## Mn2Pd4InSn in R-3m, neutral Sn-on-Pd antisite (next to 1 In, 4 Mn and 3 Sn), 32-atom cell
r2SCAN results
D(E) averaged from about 0.4 eV below to about 0.4 eV above E_F: 0.378 states/eV per atom
degree of spin polarisation around E_F: -22.03 %
total spin moment m_s of the cell: 34.38 μB
max. atomic spin moment m_s: 4.123 μB

## AlIn2N3 in P3m1, #156
PBEsol results
lowest optical phonon frequency at Γ (imaginary shown as negative): 69.84 cm⁻¹
mean κ_lat (T = 300 K): 55.70 W/(m K)
κ_lat ⊥ c at room temperature: 62.08 W/(m K)
phonon thermal conductivity along the c-axis at room temperature: 42.95 W/(m K)
isotopically pure lattice thermal conductivity κ_pure at room temperature, averaged over x, y and z: 56.10 W/(m K)

## Mg2PtSrZn in I4mm, #107
r2SCAN results
bulk modulus K: 51 GPa

## As4In2MgSn in I-42m, #121, (101) facet, a half-occupied layer of As termination above Mg and, on the other side, a half-occupied layer of As termination above In, As and Sn
r2SCAN+rVV10 results
mean specific surface energy: 0.94 J m-2
isotropic part of the mean tensile surface stress: 1.1 N/m

## Cu2O5Y2 in I4_1/amd, #141
r2SCAN+U results
net magnetization: 0.00 μB per atom

## Mg3Ag4Al in I4/mmm
r2SCAN results
ρλ product along the least favorable axis: 18.7 ×10⁻¹⁶ Ω m²

## AgY2Zn16 in R3m, #160
r2SCAN results
small-sphere absorption in water over the 400–700 nm range: 10 μm²/μm³
small-sphere absorption in water over the 700–1350 nm range: 4.8 μm²/μm³

## Mg5ZnO6 in C2/m, Al on Mg's site, site 2a at 0 0 0
r2SCAN with HSE06 band edges results
ε(+1/0) − E_v: 5.46 eV
E_c − ε(+1/0): 0.04 eV

## amorphous Sn42In37Zn21 oxide
r2SCAN+rVV10 results
remark: a learned potential made the glass; this method failed its lab check; its conductivities tend to be low
thermal conductivity (Allen-Feldman, 300 K): 0.791 W/(m K)
heat diffusivity at room temperature: 0.314 mm²/s

## Ba9Ca3Fe8La4O30 in P1, #1
r2SCAN+U results
electron DOS mass m_de: 6.0 mₑ
CB effective density of states at room temperature: 3.7e+20 cm⁻³
energy separation to the next conduction band of the same spin: 0.01 eV
separation between E_c↑ and E_c↓: 0.17 eV
valence-band hole effective mass: 6.9 mₑ
valence band DOS mass: 2.7 mₑ

## CoFeGe2Sc in I-4m2, #119, -1.5% (001) biaxial strain
PBEsol results
lowest optical phonon frequency at Γ (imaginary shown as negative): 142.2 cm⁻¹

## Na2S2Zn in Ibam, #72
r2SCAN results
bulk modulus K: 36 GPa